DFT results

DFT-r2SCAN run on SnGe4C (P3m1) finished: cell volume (6 atoms) = 126.7 Å³
DFT-r2SCAN run on Pt9Cu3B5 (P-62m) finished: cell volume (17 atoms) = 209.1 Å³, volume per atom = 12.30 Å³
DFT-PBEsol run on silicon carbide (P-6m2) finished: cell volume = 85.20 Å³, number of formula units Z = 4
DFT-PBEsol run on indium fluoride (P-3m1) (remark: doubtful) finished: cell volume = 51.51 Å³, number of atoms in the cell = 4
MACE-MPA-0 (machine-learned potential) run on Mg2Y2AgAu3 (I4mm) finished: cell volume (16 atoms) = 335.9 Å³
DFT-PBEsol run on BAl2Sb3 (P3m1) finished: cell volume = 153.0 Å³, number of formula units Z = 1, volume per atom = 25.49 Å³
GFN1-xTB (tight binding) run on Pb5Se3Te2 (Immm) finished: cell volume = 551.7 Å³, number of formula units Z = 2, volume per atom = 27.59 Å³
DFT-HSE06 run on Cs2Cu2Cd2Se3S (Cm) finished: cell volume = 604.8 Å³, number of formula units Z = 2
PET-MAD-S 1.6 (machine-learned potential) run on Sn3GeSi2 (Imm2) finished: cell volume = 333.3 Å³, number of atoms in the cell = 12
MACE-MPA-0 (machine-learned potential) run on AlCo2 (Fd-3m) finished: cell volume = 288.4 Å³, number of formula units Z = 8, volume per atom = 12.02 Å³
DFT-r2SCAN run on Sc3GaAs4 (P-43m) finished: cell volume (Z = 1) = 216.4 Å³, volume per atom = 27.05 Å³
DFT-r2SCAN run on Ba2Ag3Se2P2 (I4/mmm) finished: cell volume = 464.2 Å³, number of atoms in the cell = 18
rev-vdW-DF2 run on MoSeTe (P-1) finished: cell volume = 141.1 Å³, number of formula units Z = 2, volume per atom = 23.52 Å³
DFT-HSE06 run on KNaCu2Br4 (I222) finished: cell volume = 499.7 Å³, number of atoms in the cell = 16, volume per atom = 31.23 Å³
DFT-r2SCAN run on TiCo4Ga (F-43m) (remark: doubtful) finished: cell volume = 295.9 Å³, number of formula units Z = 4
DFT-PBE run on fcc copper finished: cell volume = 47.46 Å³, number of atoms in the cell = 4, volume per atom = 11.86 Å³